Computed values

When PdNiY₄ [C2/c, no. 15] is calculated with r²SCAN, the formation energy relative to the convex hull is 75 meV atom⁻¹, the energy of cohesion is 4.58 eV atom⁻¹, the density of states at the Fermi level is 1.05 per eV per atom, the γ_bare is 14.88 mJ/(mol K²) and the density is 5.64 g cm⁻³.
When Cu₂PO₄ [P1̄, no. 2] is calculated with r²SCAN, the formation energy relative to the convex hull is 24 meV atom⁻¹, the energy of cohesion is 4.74 eV atom⁻¹, the density of states at the Fermi level is 0.18 per eV per atom, the γ_bare is 2.94 mJ/(mol K²) and the density is 4.53 g cm⁻³.
When Mg5ZrAu4 [P4/mmm] is calculated with r²SCAN, the formation energy relative to the convex hull is 93 meV atom⁻¹, the energy of cohesion is 3.27 eV atom⁻¹, the density of states at the Fermi level is 0.40 per eV per atom, the γ_bare is 9.4 mJ/(mol K²), the density is 8.97 g cm⁻³ and the formation energy with SOC is -0.479 eV atom⁻¹.
We ran r²SCAN on ZnRu₂Sc₄ [R3̄m, no. 166] and found that its formation energy relative to the convex hull is 108 meV atom⁻¹, its energy of cohesion is 4.74 eV atom⁻¹, its density of states at the Fermi level is 0.74 per eV per atom, its γ_bare is 12.25 mJ/(mol K²) and its density is 5.66 g cm⁻³.
When Ni₆Mg₂C [Fm3̄m, no. 225] is calculated with r²SCAN, the formation energy relative to the convex hull is 0.0 meV atom⁻¹, the energy of cohesion is 4.51 eV atom⁻¹, the density of states at the Fermi level is 0.09 per eV per atom, the γ_bare is 1.98 mJ/(mol K²) and the density is 6.94 g cm⁻³.
We ran r²SCAN on AlPt₂Mg₃La₂ [Cm, no. 8] and found that its formation energy relative to the convex hull is 9 meV atom⁻¹, its energy of cohesion is 4.30 eV atom⁻¹, its density of states at the Fermi level is 0.47 per eV per atom, its γ_bare is 8.88 mJ/(mol K²), its density is 7.02 g cm⁻³ and its formation energy with SOC is -0.799 eV atom⁻¹.
When NiBaGe [Pnma, no. 62] is calculated with r²SCAN, the formation energy relative to the convex hull is 0.0 meV atom⁻¹, the energy of cohesion is 4.07 eV atom⁻¹, the density of states at the Fermi level is 0.65 per eV per atom, the γ_bare is 4.56 mJ/(mol K²) and the density is 5.90 g cm⁻³.
When Ba3Pt3Ga [C2/m] is calculated with r²SCAN, the formation energy relative to the convex hull is 60 meV atom⁻¹, the energy of cohesion is 4.56 eV atom⁻¹, the density of states at the Fermi level is 0.40 per eV per atom, the γ_bare is 6.58 mJ/(mol K²), the density is 8.91 g cm⁻³ and the formation energy with SOC is -0.799 eV atom⁻¹.
When Sr2Au4GaSn3 [P-4m2] is calculated with r²SCAN, the formation energy relative to the convex hull is 9 meV atom⁻¹, the energy of cohesion is 3.58 eV atom⁻¹, the density of states at the Fermi level is 0.39 per eV per atom, the γ_bare is 9.2 mJ/(mol K²), the density is 9.54 g cm⁻³ and the formation energy with SOC is -0.603 eV atom⁻¹.
When Al₅Ti [P6₃22, no. 182] is calculated with r²SCAN, the formation energy relative to the convex hull is 89 meV atom⁻¹, the energy of cohesion is 3.98 eV atom⁻¹, the density of states at the Fermi level is 0.40 per eV per atom, the γ_bare is 5.64 mJ/(mol K²) and the density is 3.17 g cm⁻³.
We ran r²SCAN on Ba3CaPd8 [R3m] and found that its formation energy relative to the convex hull is 23 meV atom⁻¹, its energy of cohesion is 4.06 eV atom⁻¹, its density of states at the Fermi level is 0.31 per eV per atom, its γ_bare is 8.8 mJ/(mol K²) and its density is 8.65 g cm⁻³.
When AlZr₈ [I4/mmm, no. 139] is calculated with r²SCAN, the formation energy relative to the convex hull is 47 meV atom⁻¹, the energy of cohesion is 5.55 eV atom⁻¹, the density of states at the Fermi level is 0.92 per eV per atom, the γ_bare is 19.44 mJ/(mol K²) and the density is 6.25 g cm⁻³.
We ran r²SCAN+rVV10 on SnLa₆S₄ [Cmcm, no. 63] and found that its formation energy relative to the convex hull is 33 meV atom⁻¹, its energy of cohesion is 5.71 eV atom⁻¹, its density of states at the Fermi level is 0.63 per eV per atom, its γ_bare is 16.3 mJ/(mol K²), its density is 5.79 g cm⁻³ and its formation energy with SOC is -1.970 eV atom⁻¹.
We ran r²SCAN on Mo4Fe25 [I-43m] and found that its formation energy relative to the convex hull is 137 meV atom⁻¹, its energy of cohesion is 4.66 eV atom⁻¹, its density of states at the Fermi level is 0.97 per eV per atom, its γ_bare is 66.4 mJ/(mol K²) and its density is 8.25 g cm⁻³.
We ran r²SCAN on AuZn2Sn4 [R-3m] and found that its formation energy relative to the convex hull is 121 meV atom⁻¹, its energy of cohesion is 2.74 eV atom⁻¹, its density of states at the Fermi level is 0.28 per eV per atom, its γ_bare is 4.62 mJ/(mol K²), its density is 8.11 g cm⁻³ and its formation energy with SOC is 0.033 eV atom⁻¹.
When Ti3S [Cmcm] is calculated with r²SCAN, the formation energy relative to the convex hull is 0.0 meV atom⁻¹, the energy of cohesion is 5.17 eV atom⁻¹, the density of states at the Fermi level is 0.64 per eV per atom, the γ_bare is 6.00 mJ/(mol K²) and the density is 4.86 g cm⁻³.
When NbFe₂Te₃ [P2₁/m, no. 11] is calculated with r²SCAN+rVV10, the formation energy relative to the convex hull is 21 meV atom⁻¹, the energy of cohesion is 4.31 eV atom⁻¹, the density of states at the Fermi level is 0.21 per eV per atom, the γ_bare is 2.94 mJ/(mol K²), the density is 6.74 g cm⁻³ and the formation energy with SOC is -0.280 eV atom⁻¹.
We ran r²SCAN on Al₅Fe₂ [P6₃/mmc, no. 194] and found that its formation energy relative to the convex hull is 14 meV atom⁻¹, its energy of cohesion is 4.12 eV atom⁻¹, its density of states at the Fermi level is 0.09 per eV per atom, its γ_bare is 1.47 mJ/(mol K²) and its density is 4.20 g cm⁻³. Experimentally, Al5Fe2 (Cmcm) has a density of 3.963 g/cm³ (X-ray).
We ran r²SCAN on Sn₃Pt₄SrBa₂ [P4̄m2, no. 115] and found that its formation energy relative to the convex hull is 94 meV atom⁻¹, its energy of cohesion is 4.68 eV atom⁻¹, its density of states at the Fermi level is 0.52 per eV per atom, its γ_bare is 12.4 mJ/(mol K²), its density is 9.69 g cm⁻³ and its formation energy with SOC is -0.803 eV atom⁻¹.
When Al₁₂NiY₄ [Im3̄m, no. 229] is calculated with r²SCAN, the formation energy relative to the convex hull is 24 meV atom⁻¹, the energy of cohesion is 4.28 eV atom⁻¹, the density of states at the Fermi level is 0.28 per eV per atom, the γ_bare is 11.4 mJ/(mol K²) and the density is 3.91 g cm⁻³.
We ran r²SCAN on Rh₁₂VTi₃ [P4/mmm, no. 123] and found that its formation energy relative to the convex hull is 0.0 meV atom⁻¹, its energy of cohesion is 5.86 eV atom⁻¹, its density of states at the Fermi level is 0.68 per eV per atom, its γ_bare is 25.8 mJ/(mol K²) and its density is 10.74 g cm⁻³.
We ran r²SCAN on AgCu₇ [C2/m, no. 12] and found that its formation energy relative to the convex hull is 57 meV atom⁻¹, its energy of cohesion is 3.71 eV atom⁻¹, its density of states at the Fermi level is 0.29 per eV per atom, its γ_bare is 5.44 mJ/(mol K²) and its density is 9.39 g cm⁻³.
We ran r²SCAN+rVV10 on AuYTe₂ [Amm2, no. 38] and found that its formation energy relative to the convex hull is 43 meV atom⁻¹, its energy of cohesion is 4.32 eV atom⁻¹, its density of states at the Fermi level is 0.18 per eV per atom, its γ_bare is 1.64 mJ/(mol K²), its density is 8.33 g cm⁻³ and its formation energy with SOC is -1.020 eV atom⁻¹.
We ran r²SCAN on RbCaC₂O₆ [C2/c, no. 15] and found that its formation energy relative to the convex hull is 62 meV atom⁻¹, its energy of cohesion is 5.46 eV atom⁻¹, its density of states at the Fermi level is 0.33 per eV per atom, its γ_bare is 7.7 mJ/(mol K²) and its density is 2.83 g cm⁻³.